Computed values

Formula; Space group; Functional; Plasma frequency for light polarized along a [eV]; Plasma frequency along the b axis [eV]; c-axis plasma frequency [eV]; Largest principal plasma frequency [eV]
Ge3SbTe2; P-3m1; r2SCAN+rVV10; 6.64; 6.64; 6.20; 6.64
GaSn2Ge2; I-4; r2SCAN+rVV10; 4.05; 4.05; 4.31; 4.31